Calculated properties

At the r2SCAN level, EuB8O11(OH)4 (P21, no. 4) shows an electrons per atom (filled shells, B 2p) of 0.9, a band centre from the valence band top (filled shells, B 2p) of -9.57 eV, an electrons per atom (filled shells, O 2p) of 4.2 and a band centre from the valence band top (filled shells, O 2p) of -7.64 eV.
At the r2SCAN+rVV10 level, HgRuBr6 (C2/m, no. 12) shows a calculated band gap of 0.68 eV.
According to r2SCAN, AlNbO4 (Pnc2, no. 30) (remark: signs depend on the cell's orientation) has a second-harmonic coefficient (d33) of -3.54 pm/V, a second-harmonic coefficient (d32) of 1.85 pm/V and a second-harmonic coefficient (d31) of -0.26 pm/V.
At the r2SCAN level, LaYB12 (Fm-3m, no. 225) shows a unscreened plasma energy of free electrons of 5.78 eV, a lowest plasmon of 1.81 eV, a width of clear window above plasmon of 0.21 eV, a sunlight absorbed by an opaque piece of 44 %, a daylight through a 10 nm film of 73 % and a mean interband ε2 from 800 to 2500 nm of 0.54.